formula; symmetry; functional; result
tetragonal NiCu2; I4/mmm; PET-MAD-S 1.6 (machine-learned potential); unit cell volume (6 atoms) 66.19 Å³
Cs2BiNbO6; C2/m; r2SCAN; "unit cell volume (40 atoms) 750.0 Å³; volume per atom 18.75 Å³"
tetragonal Co8Cu; I4/mmm; SevenNet-l3i5 (machine-learned potential); "unit cell volume 197.5 Å³; number of formula units Z 2"
cubic Ga3SbN4; P-43m; PBEsol; unit cell volume (8 atoms) 104.3 Å³
Fe4CoSi; P4/mmm; r2SCAN; unit cell volume (6 atoms) 66.90 Å³
V3O5; Cmcm; PBE; "unit cell volume 357.8 Å³; number of formula units Z 4; volume per atom 11.18 Å³"
trigonal GaAlSb2; P3m1; PBE; "unit cell volume 119.9 Å³; number of formula units Z 1"
cubic Ge3P4; P-43m; PBEsol; cell volume (7 atoms) 137.9 Å³
Rb5Au2Bi; I4/mcm; r2SCAN; "conventional cell volume 1390 Å³; number of atoms in the cell 32"
orthorhombic C4Ge3Si3; Imm2; PBEsol; "unit cell volume 272.7 Å³; number of formula units Z 2"
rhombohedral TlHoO2; R-3m; r2SCAN; "volume of the conventional unit cell (hexagonal axes) 199.3 Å³; number of formula units Z 3; volume per atom 16.61 Å³"
trigonal GaIn2BN4; P3m1; PET-OMAD-S (machine-learned potential); "unit cell volume 96.33 Å³; number of atoms in the cell 8"